r2SCAN+rVV10 run on ZrCu2Rb2Se4 [C222, #21] finished: frequency of the strongest Raman line = 229 cm⁻¹, scattering efficiency of the strongest Raman line above 50 cm⁻¹ = 814.1 10⁻⁹ per cm and steradian, scattering efficiency of all the Raman lines above 50 cm⁻¹, longitudinal ones aside = 2056.2 10⁻⁹ per cm and steradian, share of the strongest Raman line in the area of all above 50 cm⁻¹, longitudinal ones aside = 40 %, highest vibration at Γ, without the longitudinal shift = 297 cm⁻¹
r2SCAN+rVV10 run on Cs3SbSe4 [P21/m, #11] finished: frequency of the strongest Raman line = 214 cm⁻¹, scattering efficiency of the strongest Raman line above 50 cm⁻¹ = 5012.8 10⁻⁹ per cm and steradian, scattering efficiency of all the Raman lines above 50 cm⁻¹, longitudinal ones aside = 11448.1 10⁻⁹ per cm and steradian, share of the strongest Raman line in the spectrum's area = 44 %, highest vibration at Γ, without the longitudinal shift = 268 cm⁻¹
r2SCAN+rVV10 run on BiCa6AsN2 [P4/mmm, #123] finished: frequency of the strongest Raman line = 253 cm⁻¹, scattering efficiency of the strongest Raman line above 50 cm⁻¹ = 326.1 10⁻⁹ per cm and steradian, scattering efficiency of all the Raman lines above 50 cm⁻¹, longitudinal ones aside = 337.5 10⁻⁹ per cm and steradian, share of the strongest Raman line in the area of all above 50 cm⁻¹, longitudinal ones aside = 97 %, highest vibration at Γ, without the longitudinal shift = 433 cm⁻¹